DFT results

[MACE-MPA-0 (machine-learned potential)] VWO₄ (space group Cmmm) (remark: doubtful: it relaxed to a cell whose proportions differ from the given one's by over 8%): unit cell volume = 138.6 Å³, number of formula units Z = 2, volume per atom = 11.55 Å³
[SCAN] Zr₂CaBaO₆ (space group Amm2): cell volume V = 289.0 Å³, number of formula units Z = 2
[r2SCAN+rVV10] NbCo₃Li₂O₈ (space group P4₃32): conventional cell volume = 529.2 Å³, number of formula units Z = 4, volume per atom = 9.450 Å³
[r2SCAN+rVV10] Zr₂AsP (space group R3̄m): unit-cell volume (hexagonal axes) = 231.1 Å³, number of formula units Z = 3